1. Th3Sb4(110)/Ca3BiN(110): r2SCAN+rVV10 work of separation (WoS) 1.28 J/m², shortest distance across the interface 2.12 Å, interface dipole potential step ΔV 2.87 eV